Computed values

Task: estimate the r2SCAN+rVV10 result for Sn₂P₂S₆ (space group R3̄, No. 148).
Answer: principal component of the electric field gradient at the tin site 0.23 ×10²¹ V/m², EFG asymmetry (Sn) 0.00, principal component of the electric field gradient at the phosphorus site -0.66 ×10²¹ V/m², EFG asymmetry (P) 0.00, principal component of the electric field gradient at the sulfur site 16.5 ×10²¹ V/m² and EFG asymmetry (S) 0.14

Q: What does r2SCAN+rVV10 give for Rb₂SeCl₄ (space group I4/mmm, No. 139)?
A: The principal component of the electric field gradient at the rubidium site is -1.10 ×10²¹ V/m², the EFG asymmetry (Rb) is 0.00, the size of the Rb NMR quadrupolar coupling C_Q is 3.55 MHz, the Rb NQR frequency ν_NQR (highest line) is 1.78 MHz, the principal component of the electric field gradient at the selenium site is -108 ×10²¹ V/m² and the EFG asymmetry (Se) is 0.00.

Q: What does r2SCAN+U give for Ti₂FeBa₄O₁₀ (space group Cmce, No. 64)?
A: The principal component of the electric field gradient at the iron site is 14.4 ×10²¹ V/m², the EFG asymmetry (Fe) is 0.22, the principal component of the electric field gradient at the titanium site is -0.30 ×10²¹ V/m², the EFG asymmetry (Ti) is 0.91, the size of the Ti NMR quadrupolar coupling C_Q is 1.81 MHz and the Ti NQR frequency ν_NQR (highest line) is 0.353 MHz.

Task: estimate the r2SCAN result for Pd₅YCaP₂ (space group P4/mmm, No. 123).
Answer: principal component of the electric field gradient at the phosphorus site 5.60 ×10²¹ V/m² and EFG asymmetry (P) 0.00

Q: What does r2SCAN+U give for Ti₂PuO₆ (space group C2/m, No. 12)?
A: The principal component of the electric field gradient at the titanium site is -1.42 ×10²¹ V/m², the EFG asymmetry (Ti) is 0.11, the size of the Ti NMR quadrupolar coupling C_Q is 8.48 MHz and the Ti NQR frequency ν_NQR (highest line) is 1.82 MHz.

Q: What does r2SCAN+rVV10 give for C₂₀H₁₅ClN₂O (space group P1̄, No. 2)?
A: The principal component of the electric field gradient at the oxygen site is -15.2 ×10²¹ V/m², the EFG asymmetry (O) is 0.11, the size of the O NMR quadrupolar coupling C_Q is 9.41 MHz, the O NQR frequency ν_NQR (highest line) is 2.82 MHz, the principal component of the electric field gradient at the chlorine site is 2.56 ×10²¹ V/m² and the EFG asymmetry (Cl) is 0.71.

Task: estimate the r2SCAN result for Ga₆Co₅Fe (space group Immm, No. 71).
Answer: principal component of the electric field gradient at the iron site -0.42 ×10²¹ V/m² and EFG asymmetry (Fe) 0.97

Q: What does r2SCAN give for Au₅Mg (space group P6̄2m, No. 189)?
A: The principal component of the electric field gradient at the magnesium site is -0.19 ×10²¹ V/m², the EFG asymmetry (Mg) is 0.00, the size of the Mg NMR quadrupolar coupling C_Q is 0.904 MHz and the Mg NQR frequency ν_NQR (highest line) is 0.271 MHz.

Task: estimate the r2SCAN result for Ag₇NbS₆O₂₄ (space group R3̄, No. 148).
Answer: principal component of the electric field gradient at the niobium site -1.82 ×10²¹ V/m², EFG asymmetry (Nb) 0.00, size of the Nb NMR quadrupolar coupling C_Q 14.1 MHz, Nb NQR frequency ν_NQR (highest line) 2.35 MHz, principal component of the electric field gradient at the sulfur site 5.38 ×10²¹ V/m² and EFG asymmetry (S) 0.17

Task: estimate the r2SCAN result for Ni₄Mg₂La₃ (space group C2/m, No. 12).
Answer: principal component of the electric field gradient at the magnesium site 2.50 ×10²¹ V/m², EFG asymmetry (Mg) 0.40, size of the Mg NMR quadrupolar coupling C_Q 12.0 MHz and Mg NQR frequency ν_NQR (highest line) 3.50 MHz

Q: What does r2SCAN+rVV10 give for ZnNa₆Br₆Cl₂ (space group Fm3̄m, No. 225)?
A: The principal component of the electric field gradient at the sodium site is -0.25 ×10²¹ V/m², the EFG asymmetry (Na) is 0.10, the size of the Na NMR quadrupolar coupling C_Q is 0.626 MHz, the Na NQR frequency ν_NQR (highest line) is 0.314 MHz, the principal component of the electric field gradient at the zinc site is 0.00 ×10²¹ V/m² and the principal component of the electric field gradient at the bromine site is 11.4 ×10²¹ V/m².

Task: estimate the r2SCAN+rVV10 result for NpRa₂S₆ (space group P4₂/nmc, No. 137).
Answer: principal component of the electric field gradient at the radium site 15.4 ×10²¹ V/m² and EFG asymmetry (Ra) 0.28

Q: What does r2SCAN give for In₃PdRu₂Sc₃ (space group P6̄2m, No. 189)?
A: The principal component of the electric field gradient at the indium site is 9.99 ×10²¹ V/m², the EFG asymmetry (In) is 0.23, the size of the In NMR quadrupolar coupling C_Q is 186 MHz and the In NQR frequency ν_NQR (highest line) is 30.9 MHz.

Task: estimate the r2SCAN+rVV10 result for TaMn₂Te₆ (space group C2/m, No. 12).
Answer: principal component of the electric field gradient at the manganese site 1.40 ×10²¹ V/m², EFG asymmetry (Mn) 0.48, size of the Mn NMR quadrupolar coupling C_Q 11.2 MHz, Mn NQR frequency ν_NQR (highest line) 3.22 MHz, principal component of the electric field gradient at the tantalum site 18.2 ×10²¹ V/m² and EFG asymmetry (Ta) 0.43

Task: estimate the r2SCAN result for NbHfGe₂Sb₂ (space group P4mm, No. 99).
Answer: principal component of the electric field gradient at the hafnium site -7.97 ×10²¹ V/m², EFG asymmetry (Hf) 0.00, size of the Hf NMR quadrupolar coupling C_Q 650 MHz, Hf NQR frequency ν_NQR (highest line) 139 MHz, principal component of the electric field gradient at the niobium site -5.94 ×10²¹ V/m² and EFG asymmetry (Nb) 0.00

Task: estimate the r2SCAN result for Na₂TiB₂O₆ (space group C2/m, No. 12).
Answer: principal component of the electric field gradient at the sodium site 0.43 ×10²¹ V/m², EFG asymmetry (Na) 0.48, size of the Na NMR quadrupolar coupling C_Q 1.08 MHz, Na NQR frequency ν_NQR (highest line) 0.558 MHz, principal component of the electric field gradient at the titanium site -2.21 ×10²¹ V/m² and EFG asymmetry (Ti) 0.03

Q: What does r2SCAN+rVV10 give for C₇H₁₁N₃O₂S (space group P1̄, No. 2)?
A: The principal component of the electric field gradient at the sulfur site is -23.5 ×10²¹ V/m², the EFG asymmetry (S) is 0.79, the size of the S NMR quadrupolar coupling C_Q is 39.5 MHz and the S NQR frequency ν_NQR (highest line) is 21.7 MHz.

Q: What does r2SCAN+U+rVV10 give for FeMnI₄ (space group P4̄2c, No. 112)?
A: The principal component of the electric field gradient at the iodine site is -27.6 ×10²¹ V/m², the EFG asymmetry (I) is 0.76, the size of the I NMR quadrupolar coupling C_Q is 460 MHz and the I NQR frequency ν_NQR (highest line) is 127 MHz.

Task: estimate the r2SCAN result for Sc2Zn3Ga3 (space group Pmmm).
Answer: principal component of the electric field gradient at the scandium site 0.25 ×10²¹ V/m², EFG asymmetry (Sc) 0.49, size of the Sc NMR quadrupolar coupling C_Q 1.35 MHz and Sc NQR frequency ν_NQR (highest line) 0.283 MHz

Q: What does r2SCAN give for Ir₄FeY₂B₄ (space group Fmmm, No. 69)?
A: The principal component of the electric field gradient at the yttrium site is -8.40 ×10²¹ V/m², the EFG asymmetry (Y) is 0.81, the principal component of the electric field gradient at the iron site is -3.83 ×10²¹ V/m², the principal component of the electric field gradient at the boron site is 0.91 ×10²¹ V/m² and the EFG asymmetry (B) is 0.84.

Task: estimate the r2SCAN result for K2Cr2HAsO10 (space group P3221).
Answer: principal component of the electric field gradient at the chromium site 5.26 ×10²¹ V/m², EFG asymmetry (Cr) 0.32, size of the Cr NMR quadrupolar coupling C_Q 19.1 MHz, Cr NQR frequency ν_NQR (highest line) 9.71 MHz, principal component of the electric field gradient at the hydrogen site 0.60 ×10²¹ V/m² and EFG asymmetry (H) 0.34

Task: estimate the r2SCAN result for FeNiGaAl (space group Pmmm).
Answer: principal component of the electric field gradient at the iron site 1.50 ×10²¹ V/m², EFG asymmetry (Fe) 0.82, principal component of the electric field gradient at the nickel site 1.70 ×10²¹ V/m², EFG asymmetry (Ni) 0.00, size of the Ni NMR quadrupolar coupling C_Q 6.67 MHz and Ni NQR frequency ν_NQR (highest line) 3.33 MHz

Task: estimate the r2SCAN+U result for CrV3O9 (space group C2/c).
Answer: principal component of the electric field gradient at the chromium site -0.99 ×10²¹ V/m², EFG asymmetry (Cr) 0.74, size of the Cr NMR quadrupolar coupling C_Q 3.60 MHz and Cr NQR frequency ν_NQR (highest line) 1.96 MHz

Q: What does r2SCAN give for In₂ZnRh₃ (space group P4/mmm, No. 123)?
A: The principal component of the electric field gradient at the zinc site is 0.34 ×10²¹ V/m², the EFG asymmetry (Zn) is 0.00, the size of the Zn NMR quadrupolar coupling C_Q is 0.994 MHz, the Zn NQR frequency ν_NQR (highest line) is 0.298 MHz, the principal component of the electric field gradient at the indium site is -0.30 ×10²¹ V/m² and the EFG asymmetry (In) is 0.00.